First-principles data

According to SevenNet-l3i5+D3(BJ) (machine-learned potential), Sn2HfSe6 [P-31m] has a volume of the conventional unit cell of 231.1 Å³ and a number of formula units Z of 1. According to r²SCAN, ZnNbHf2 [P4/mmm] has a volume of the conventional unit cell of 75.80 Å³ and a number of atoms in the cell of 4. According to HSE, Ag2BaSiS2Te2 [C2] has a volume of the conventional unit cell of 449.3 Å³, a number of formula units Z of 2 and a volume per atom of 28.08 Å³. At the SG4 level, Sn5Ge10Pb [P3m1] shows a volume of the conventional unit cell of 436.1 Å³, a number of atoms in the cell of 16 and a volume per atom of 27.26 Å³. At the PBE+D3(BJ) level, W2Sn2S3Se5 [P3m1] shows a volume of the conventional unit cell (12 atoms) of 253.8 Å³. At the MACE-MPA-0 (machine-learned potential) level, ZrHf2C3 [P-3m1] shows a volume of the conventional unit cell of 76.77 Å³ and a number of formula units Z of 1. According to r2SCAN+rVV10, Bi2Hg4Rb3 [C2/m] has a volume of the conventional unit cell (Z = 2) of 657.2 Å³. At the MACE-MPA-0 (machine-learned potential) level, Rb2NaInBr4 [P2/m] shows a volume of the conventional unit cell (8 atoms) of 305.7 Å³ and a volume per atom of 38.22 Å³.